First-principles data

Compound	Space group	Method	Result
TbB2	P6/mmm	LAK	cell volume 37.44 Å³; number of formula units Z 1; volume per atom 12.48 Å³
tetragonal AsBaFMg	P4/nmm, #129	HSE06	unit-cell volume 186.2 Å³; number of atoms in the cell 8; volume per atom 23.27 Å³
tetragonal In2N4ScY	I-4m2, #119	SevenNet-l3i5 (machine-learned potential)	cell volume V 211.5 Å³; number of formula units Z 2; volume per atom 13.22 Å³
tetragonal Ba3N2OZn	P4/mmm, #123	r2SCAN	conventional cell volume (Z = 1) 154.6 Å³